Computed values

With r2SCAN, we obtain for orthorhombic Ta2Cr in Cmcm, orthorhombic a density of states at the Fermi level with spin-orbit coupling of 0.89 per eV per atom and a binding energy per atom relative to free atoms (SOC included) of 6.09 eV/atom.
With r2SCAN, we obtain for tetragonal MgTaN2 in P4/mmm, tetragonal a density of states at the Fermi level with spin-orbit coupling of 0.17 per eV per atom and a binding energy per atom relative to free atoms (SOC included) of 5.96 eV/atom.
With r2SCAN, we obtain for RhPt in C2/m a density of states at the Fermi level with spin-orbit coupling of 1.57 per eV per atom and a binding energy per atom relative to free atoms (SOC included) of 5.23 eV/atom.
Calculations on orthorhombic Cu2HgSiTe2Se2 in Fmm2, orthorhombic with r2SCAN+rVV10 yield a density of states at the Fermi level with spin-orbit coupling of 0.006 per eV per atom.
Calculations on hexagonal Ta2PdGa3 in P63/mmc, hexagonal with r2SCAN yield a density of states at the Fermi level with spin-orbit coupling of 0.34 per eV per atom.
Calculations on Ti4SnSiC2 in P-6m2 with r2SCAN yield a density of states at the Fermi level with spin-orbit coupling of 0.41 per eV per atom.
Calculations on tetragonal CaInSn2 in P4/mmm, tetragonal with r2SCAN yield a density of states at the Fermi level with spin-orbit coupling of 0.44 per eV per atom.
With r2SCAN, we obtain for Ta2NbAl2 in P4/mbm a density of states at the Fermi level with spin-orbit coupling of 0.33 per eV per atom and a binding energy per atom relative to free atoms (SOC included) of 5.98 eV/atom.
Calculations on monoclinic U6ON5 in C2/m, monoclinic with r2SCAN yield a density of states at the Fermi level with spin-orbit coupling of 0.75 per eV per atom.
With r2SCAN, we obtain for Ba4SrAu4 in C2/m a density of states at the Fermi level with spin-orbit coupling of 0.69 per eV per atom.
Calculations on TaNiRh2 in P4/mmm with r2SCAN yield a density of states at the Fermi level with spin-orbit coupling of 0.38 per eV per atom and a binding energy per atom relative to free atoms (SOC included) of 6.20 eV/atom.
With r2SCAN, we obtain for Pt2ZnGa in P4/mmm a density of states at the Fermi level with spin-orbit coupling of 0.21 per eV per atom.
With r2SCAN, we obtain for monoclinic Ca6Fe2Sn7 in C2/m, monoclinic a density of states at the Fermi level with spin-orbit coupling of 0.31 per eV per atom.
With r2SCAN+rVV10, we obtain for BaBiNpO2 in P1 a density of states at the Fermi level with spin-orbit coupling of 0.23 per eV per atom.
With r2SCAN, we obtain for monoclinic Bi5Cu2O12 in C2/m, monoclinic a density of states at the Fermi level with spin-orbit coupling of 0.22 per eV per atom.
With r2SCAN, we obtain for BaAsTeO6 in P312 a density of states at the Fermi level with spin-orbit coupling of 0.30 per eV per atom.
Calculations on trigonal Co2PdPt3 in P-3m1, trigonal with r2SCAN yield a density of states at the Fermi level with spin-orbit coupling of 0.83 per eV per atom.
With r2SCAN+rVV10, we obtain for monoclinic K2SnAsO in P21/m, monoclinic a density of states at the Fermi level with spin-orbit coupling of 0.08 per eV per atom.
Calculations on rhombohedral Zr2FeIr3 in R-3m, rhombohedral with r2SCAN yield a density of states at the Fermi level with spin-orbit coupling of 0.74 per eV per atom and a binding energy per atom relative to free atoms (SOC included) of 6.57 eV/atom.
With r2SCAN+rVV10, we obtain for monoclinic CoPtTe4 in C2/m, monoclinic a density of states at the Fermi level with spin-orbit coupling of 0.26 per eV per atom.
Calculations on La8Sb3As3 in C2 with r2SCAN+rVV10 yield a density of states at the Fermi level with spin-orbit coupling of 0.96 per eV per atom.
With r2SCAN+rVV10, we obtain for tetragonal Pa2NiBi4 in P-4m2, tetragonal a density of states at the Fermi level with spin-orbit coupling of 1.35 per eV per atom.
With r2SCAN, we obtain for orthorhombic IrPd5Zn6 in Cmmm, orthorhombic a density of states at the Fermi level with spin-orbit coupling of 0.28 per eV per atom.
Calculations on ZrNbW6 in P4/mmm with r2SCAN yield a density of states at the Fermi level with spin-orbit coupling of 0.46 per eV per atom and a binding energy per atom relative to free atoms (SOC included) of 7.16 eV/atom.
Calculations on Pd5Cu4Au4 in I4/m with r2SCAN yield a density of states at the Fermi level with spin-orbit coupling of 0.39 per eV per atom.
Calculations on triclinic CoTe2I in P-1, triclinic with r2SCAN+rVV10 yield a density of states at the Fermi level with spin-orbit coupling of 0.45 per eV per atom.
With r2SCAN, we obtain for tetragonal Hf2PdH2 in I4/mmm, tetragonal a density of states at the Fermi level with spin-orbit coupling of 0.71 per eV per atom.
With r2SCAN, we obtain for HfZrAs2Te2 in Imm2 a density of states at the Fermi level with spin-orbit coupling of 0.08 per eV per atom.
Calculations on monoclinic Au4SnSb2 in C2/c, monoclinic with r2SCAN yield a density of states at the Fermi level with spin-orbit coupling of 0.32 per eV per atom.
With r2SCAN, we obtain for orthorhombic Ni2HfGe in Cmcm, orthorhombic a density of states at the Fermi level with spin-orbit coupling of 0.58 per eV per atom.
Calculations on rhombohedral Mg4Pt3Ag in R-3m, rhombohedral with r2SCAN yield a density of states at the Fermi level with spin-orbit coupling of 0.33 per eV per atom.
Calculations on orthorhombic NiAuF in Cmc21, orthorhombic with r2SCAN yield a density of states at the Fermi level with spin-orbit coupling of 0.31 per eV per atom.